Computed values

YSc3BiTe3 (space group Amm2) by LAK (remark: doubtful: it includes the strain energy of another functional's geometry) -> enthalpy of mixing ΔH_mix from the Cmmm end members Sc4BiTe3 and Y4BiTe3 9.549 meV atom⁻¹